Calculated properties

trigonal yttrium aluminum fluoride Y2AlF9 in P-3m1; r²SCAN; formation energy: -4.2 eV per atom
orthorhombic antimony selenoiodide in Pnma; HSE06 + SOC; undoped carriers of each sign (900 K): 4.3e+15 per cm³